Mn₄Fe₃Al [R-3m] | DFT-r2SCAN | largest atomic moment: 3.45 μB | magnetisation: 1.46 T | size of the spin polarisation at Fermi level: 12 % | lead of parallel spins over the best other order: -82 meV per magnetic atom